{"formula": "W2Ru4IrPt", "sg": "#5", "case": "C2-type ordering", "xc": "r2SCAN+D3(BJ)-ATM+SOC", "remark": "doubtful: it includes the strain energy of another functional's geometry", "energy difference ΔE with respect to the Amm2 ordered configuration [meV/atom]": -2.784}